We ran r2SCAN on a (02-21)-oriented MnIn4SnS8 surface in R3m (outermost layer S (out of 3 S), subsurface S, In, 2 In (out of In2Sn) and S and, on the other side, outermost layer Sn (out of In2Sn), subsurface In, 2 S (out of 3 S) and Mn) and found that its average surface energy is 0.32 J m⁻² and its mean tensile surface stress averaged over in-plane directions is 1.2 N/m.
We ran r2SCAN on Mg3Ru2PdSn3 in P-62m and found that its R(450 nm) is 42 %, its R(550 nm) is 41 %, its R(633 nm) is 47 % and its R(650 nm) is 48 %.
We ran r2SCAN+U on NiFeTeO6 in P42nm (for T = 600 K) and found that its ω at 50% κ_ph accumulation is 93 cm⁻¹ and its ω at 90% κ_ph accumulation is 221 cm⁻¹.
We ran LDA on Nb2NiAl3 in R-3m (remark: doubtful: it includes the strain energy of another functional's geometry) and found that its E_f is -0.5 eV atom⁻¹.
We ran r2SCAN+rVV10 on Ga2SnTe4 in I422 and found that its theoretical energy band gap is 0.9 eV.
When electrons in InSnTe in R-3m is calculated with r2SCAN + spin-orbit coupling (remark: The undoped crystal's own electrons and holes change the coefficient by 10 μV/K or more up to 10¹⁸ per cm³ at 300 K, up to 10¹⁸ at 600 K and up to 10¹⁹ at 900 K, and the second set's often at heavier doping and lower temperature too. Those values hang on the gap, and on giving electrons and holes the same relaxation time. r2SCAN usually makes a gap too narrow. HSE06 gives these bands a gap of 0.20 eV), the thermopower S with 1e+18 carriers/cm³ at 600 K is -79 uV/K, the thermopower S with 1e+19 carriers/cm³ at 600 K is -137 uV/K and the thermopower S with 1e+20 carriers/cm³ at 600 K is -142 uV/K.
When SrYIn in Pnma is calculated with r2SCAN + spin-orbit coupling, the spin-orbit-induced spin splitting in the valence band is 0.00 meV, the k-linear spin-splitting coefficient of the valence band is 0.00 eV Å, the spin-orbit-induced spin splitting in the conduction band is 0.00 meV and the conduction-band spin-splitting coefficient α is 0.00 eV Å.
When a Nb substitutional on Sn in 4H-SnS2 in P63mc is calculated with r2SCAN+rVV10 with HSE06 band edges, the PL band width W(300 K) for hole capture by the 0 state is 0.30 eV.
We ran LDA on α-Ta (-1.5% (111) biaxial strain, out-of-plane dimension fixed) and found that its basal-plane ρλ is 4.058 10⁻¹⁶ Ω m², its ρλ along the c-axis is 4.001 10⁻¹⁶ Ω m², its elastic strain energy is 11.13 meV atom⁻¹ and its average in-plane stress (tensile positive) is -7.835 GPa.
We ran r2SCAN+rVV10 on AgMgIn4Se8 in R3m and found that its worst-axis resistivity scaling figure of merit ρ_0 × λ is 39.7 ×10⁻¹⁶ Ω m².
We ran r2SCAN on Ti3Rh3Ge2Si in P-62m and found that its modulus of rigidity (G) is 80.5 GPa, its Young's modulus is 212 GPa, its Poisson's ratio is 0.32, its theoretical density is 7.83 g cm⁻³, its bulk modulus (K) is 195 GPa and its universal anisotropy factor A_U is 0.16.
We ran the RPA on the rivals' mixture (on r2SCAN's orbitals) on Ru7B3 in P63mc and found that its RPA energy relative to competing phases is 66 meV atom⁻¹.
When a neutral Ni monovacancy in LaNiBN in P4/nmm (nickel chemical potential at its upper limit) is calculated with r2SCAN, the unrelaxed defect formation energy is 2.11 eV and the change in net magnetic moment is 0.0 Bohr magnetons.
When SrMg2ZnGa in I4mm is calculated with r2SCAN, the plasma energy ħω_p is 5.38 eV, the root-mean-square Fermi velocity is 6.46 ×10⁵ m/s, the product of resistivity and mean free path is 11.9 ×10⁻¹⁶ Ω m², the minimum plasma frequency is 4.90 eV, the largest principal value of ω_p is 6.21 eV and the ρ_0λ along the best axis is 10.7 ×10⁻¹⁶ Ω m².
We ran r2SCAN on Sc6Ni5Ge in Cmmm and found that its L* value is 66, its CIELAB a* is 1, its yellowness (b*) is -6 and its C* is 6.
When BeCu2SiTe4 in I-42m is calculated with PBEsol (remark: doubtful: the gap is so narrow that the bands may be crossed or inverted), the theoretical energy band gap is 0.0 eV.